r2SCAN+D3(BJ) predicts that MgCdO2 (space group R3m) has a formation energy of -2.0 eV/atom.
r2SCAN+U+rVV10 gives CsBiFeCl₆ (space group C2, #5) a formation energy of -1.4 eV/atom.
rSCAN predicts that MoIrPt (space group I4mm, #107) (remark: doubtful: it includes the strain energy of another functional's geometry) has a formation energy of -0.3 eV/atom.
DFT-LDA gives Na₂SO₃ (space group P3̄, #147) a formation energy of -1.9 eV/atom. Experiment gives it a formation enthalpy of -1100.8 kJ/mol (298 K).
DFT-LDA predicts that L12 NbRh₃ has a formation energy of -0.6 eV/atom.
SevenNet-0 (machine-learned potential) gives VRu₂MoN₄ (space group P3̄m1, #164) a formation energy of 0.0 eV/atom.
DFT (r2SCAN) predicts that RbAlBr₅Cl (space group P1, #1) has a formation energy of -1.4 eV/atom.
DFT (r2SCAN) gives SrZn₃ (space group Pmmn, #59) a formation energy of -0.2 eV/atom.